Computed values

We ran hybrid DFT (HSE06) on YScSn2 (Pm) and found that its unit cell volume is 102.3 Å³ and its number of formula units Z is 1.
We ran DFT (r2SCAN) on LaSc5Ru4 (P4/mmm) and found that its volume of the unit cell (Z = 1) is 192.0 Å³ and its volume per atom is 19.20 Å³.
We ran DFT (PBE) on Ba3ClF5 (Amm2) and found that its unit cell volume is 360.0 Å³ and its number of formula units Z is 2.
We ran DFT (PBE) on Ti3Fe3BeSi2 (P-62m) and found that its unit-cell volume is 111.5 Å³ and its number of atoms in the cell is 9.
We ran r²SCAN+rVV10 on Sr2AlOsO6 (C2) and found that its volume of the conventional unit cell (40 atoms) is 459.2 Å³.
We ran CHGNet 0.3.0 (machine-learned potential) on Sc2B3N5 (R3m) and found that its unit cell volume (hexagonal axes, Z = 3) is 264.9 Å³.
We ran r²SCAN+D4 on BaBiO3 (R3) and found that its unit cell volume (hexagonal axes, 30 atoms) is 540.3 Å³.
When Ta3Rh5 (Amm2) is calculated with DFT (PBEsol), the conventional cell volume (Z = 2) is 238.2 Å³.
When Co3V2O8 (R-3m) is calculated with r²SCAN+U, the unit cell volume (hexagonal axes, Z = 3) is 430.2 Å³.
When ordered In0.5Ga0.5S0.5Se0.5 (P3m1) is calculated with vdW-DF3-opt1, the volume of the unit cell (4 atoms) is 99.99 Å³ and the volume per atom is 25.00 Å³.
We ran hybrid DFT (HSE06) on Cs2WO2F4 (C2/m) and found that its volume of the conventional unit cell is 360.7 Å³ and its number of atoms in the cell is 18.
When Sr4ScNbS8 (C2/m) is calculated with DFT (PBE), the cell volume (28 atoms) is 714.6 Å³.
When Cd6Si6O17(OH)2 (P-1) is calculated with DFT (r2SCAN), the conventional cell volume is 427.3 Å³, the number of formula units Z is 1 and the volume per atom is 12.95 Å³.
When Ba2RhH6 (Fm-3m) is calculated with DFT (r2SCAN), the unit cell volume is 520.6 Å³ and the number of atoms in the cell is 36.
When Na2KScF6 (Fm-3m) is calculated with DFT (PBEsol), the unit cell volume (Z = 4) is 697.5 Å³.
When YScTl2Se4 (P2/m) is calculated with PET-OMAD-S (machine-learned potential), the unit cell volume is 211.1 Å³, the number of formula units Z is 1 and the volume per atom is 26.39 Å³.
When Ti4GaB2S (P-6m2) is calculated with DFT (PBEsol), the cell volume V (8 atoms) is 109.1 Å³.
When Pd2Ga (Pnma) is calculated with vdW-DF3-opt2, the volume of the unit cell (Z = 4) is 176.3 Å³.
When NbWAl (P-6m2) is calculated with DFT (PBEsol), the unit cell volume is 49.28 Å³, the number of formula units Z is 1 and the volume per atom is 16.43 Å³.
We ran DFT (r2SCAN) on MgHg3S4 (I-42m) and found that its cell volume V is 401.9 Å³ and its number of formula units Z is 2.
When CaNiSi3 (Cmmm) is calculated with DFT (r2SCAN), the volume of the unit cell is 333.4 Å³ and the number of atoms in the cell is 20.
We ran DFT (r2SCAN) on GaSi2P (Pmn21) and found that its unit-cell volume (8 atoms) is 161.6 Å³.
When Ca2PbO3 (P-3m1) is calculated with hybrid DFT (HSE06), the unit-cell volume is 90.84 Å³, the number of formula units Z is 1 and the volume per atom is 15.14 Å³.
When rock-salt YSb (Fm-3m) is calculated with DFT (PBEsol), the unit cell volume is 229.1 Å³ and the number of atoms in the cell is 8.